Calculated properties

Task: estimate the r2SCAN meta-GGA result for WNiB(001) in #62 (treated as non-magnetic).
Answer: workfunction 4.96 eV

Task: estimate the r2SCAN meta-GGA result for PbNb3S6(0001) in #193 (terminated by a half layer of Pb over 3 S).
Answer: workfunction 3.86 eV

Q: What does r2SCAN meta-GGA give for the (301) surface of Mn2CoB2 in P4/mbm?
A: The workfunction is 4.68 eV.

Q: What does r2SCAN meta-GGA give for VGe(001) in #198 (4.8 Å thin film)?
A: The workfunction is 4.15 eV.

Q: What does r2SCAN meta-GGA give for TmOsB4(100) in #55 (terminated by B over B)?
A: The workfunction is 4.78 eV.

Task: estimate the r2SCAN meta-GGA result for Fe3Co4Ge(001) in #123 (terminated by 2 Co over 2 Fe).
Answer: workfunction 4.05 eV

Task: estimate the HSE06 hybrid DFT result for Sc4Zr5(110) in #139 (6.7 Å thin film).
Answer: workfunction 3.12 eV

Q: What does HSE06 hybrid DFT give for La3Bi2S(11-20) in #164 (6.7 Å thin film)?
A: The workfunction is 3.27 eV.

Task: estimate the r2SCAN meta-GGA result for the (110) surface of Y2Cu2In in P4/mbm (ending in half a plane of Y over Cu).
Answer: workfunction 3.62 eV

Q: What does TASK give for Pd5Au2Te(100) in #139 (10.2 Å thin film)?
A: The workfunction is 4.43 eV.

Task: estimate the r2SCAN meta-GGA result for a (100) film of PtZn3 (about 8 Å thick, with Pd for the outermost Pt) (remark: doubtful).
Answer: workfunction 4.51 eV

Task: estimate the r2SCAN meta-GGA result for Nb2Ni(112) in #140 (treated as non-magnetic).
Answer: workfunction 4.13 eV